First-principles data

a-Ge14Se65S21 (at.%)
functional: r²SCAN
remark: a learned potential made the glass
static k value: 6.749

MgTe (space group P6422)
functional: r2SCAN+rVV10
calculated density: 4.25 g/cm3
E_hull (compound itself excluded from the hull): 85 meV per atom
cohesive energy per atom: 3.10 eV/atom
experiment: MgTe (phase not stated): cohesive energy = 571 kJ/mol (heats of formation); MgTe (β, wurtzite, P63mc): density = 3.81 g/cm³

Li2PdBr6 (space group P-31m), neutral Br-on-Li antisite, 27-atom cell, from the pure elements
functional: rVV10
remark: doubtful
formation energy E_f: 4.4 eV

beta-V2O5 (space group P21/m), Ge substituting for O (site 5 of 5), 1 in 20
functional: TASK
total spin magnetic moment of the cell: 4 Bohr magnetons
maximum atom-resolved spin moment: 1.229 Bohr magnetons